Ni₂₇Ta₇₃ glass
functional: r²SCAN
remark: a learned potential made the glass; some cells are partly ordered; this method failed its lab check
total thermal conductivity (100 K): 2.12 W/(m K)
total thermal conductivity (150 K): 3.00 W/(m K)
total thermal conductivity (200 K): 3.85 W/(m K)
total thermal conductivity (250 K): 4.69 W/(m K)
total thermal conductivity (400 K): 7.23 W/(m K)
total thermal conductivity (500 K): 8.92 W/(m K)

amorphous W64Ni36
functional: r²SCAN
remark: a learned potential made the glass; some cells are partly ordered; this method failed its lab check
total thermal conductivity (600 K): 11.3 W/(m K)

amorphous N₂₆Ti₆₂Zn₁₂
functional: r²SCAN
remark: a learned potential made the glass; some cells are partly ordered; this method failed its lab check
total thermal conductivity (100 K): 1.49 W/(m K)
total thermal conductivity (150 K): 2.12 W/(m K)
total thermal conductivity (200 K): 2.70 W/(m K)
total thermal conductivity (250 K): 3.24 W/(m K)
total thermal conductivity (400 K): 4.84 W/(m K)
total thermal conductivity (500 K): 5.91 W/(m K)